Simulation summary

| formula | space group | theory | remark | magnetic moment [μB per formula unit] |
|---|---|---|---|---|
| Cu$_3$V | #194 | LDA | - | 0.00 |
| TmTa2Pt15Sn2 | I4/mmm | r2SCAN | 4f moments left out | 0.00 |
| Rb2Zn3GeAs4 | C222 | r2SCAN+rVV10 | - | 0.00 |
| PtTe$_5$ | #12 | r2SCAN+D4 | - | 0.00 |
| AlIn$_2$O$_6$V | #146 | LDA | other calculations of this phase find no net moment | 2.00 |
| CsF$_4$NaNi | #107 | PBEsol | another spin order may be lower | 2.00 |
| NiAs-type BiNi | - | PBEsol | - | 0.00 |
| PbHg2F6 | Immm | r2SCAN | - | 0.00 |